CaF2·6H2O in P321 | r2SCAN+D3 | magnetic moment: 0.00 μB/formula unit
Cs20ReAs3S16F8 in Amm2 | r2SCAN (remark: the magnetic order is undecided) | magnetic moment per formula unit: 2.00 μB
Lu2NiHfO6 in P21/c | r2SCAN+U | total spin moment per formula unit: 0.00 μB
LuAl3O6 in R3 | r2SCAN | magnetic moment per formula unit: 0.00 μB
tetragonal chromous oxide (CrO) in P42/mmc | r2SCAN+U | net moment: 0.00 μB/formula unit
trigonal Rb2PtAs2S6 in P-3 | r2SCAN+rVV10 | total spin moment: 0.00 μB/formula unit
CsGa3 in I-4m2 | r2SCAN | net moment per formula unit: 0.00 μB
monoclinic Cs2GaTaSe4S in P21 | r2SCAN+rVV10 | net moment per formula unit: 0.00 μB
rhombohedral Hg2GeBi4 in R-3m | r2SCAN+rVV10 | net magnetic moment: 0.00 μB per formula unit
orthorhombic RhFe3 in Pmmn | MS-B86bl (remark: another spin order may be lower) | magnetic moment: 8.03 μB/formula unit
tetragonal TiMo2Fe2Ru4Zn2Sb in I4/mmm | r2SCAN | total spin moment: 0.00 μB per formula unit
CeVO4 in I41/amd | r2SCAN+rVV10 | magnetic moment per formula unit: 1.00 μB
hexagonal KNbS2 in P-6m2 | r2SCAN+rVV10 | total spin moment: 0.00 μB/formula unit
cubic RhPdSi in F-43m | r2SCAN | magnetic moment per formula unit: 0.00 μB
tetragonal Re3Mn3In2C2 in P-4m2 | PBE (remark: not the ground state) | total spin moment: 6.49 μB/formula unit
triclinic Mg8Al8PO8N7 in P1 | HSE06 | magnetic moment per formula unit: 0.00 μB